Simulation summary

Task: estimate the r2SCAN meta-GGA result for monoclinic Na$_{2}$CuV$_{2}$O$_{4}$F$_{6}$·2H$_{2}$O (P2$_{1}$/c).
Answer: Cu atomic magnetic moment μ(Cu) 0.71 Bohr magnetons

Task: estimate the r2SCAN meta-GGA result for monoclinic zinc metagermanate (C2/c) (absolute temperature 600 K).
Answer: cubic anharmonic force as a percentage of the harmonic force at classical thermal displacements 21, percent of heat-carrying phonon scattering due to four-phonon processes 21 and coherence contribution to lattice thermal conductivity in percent 29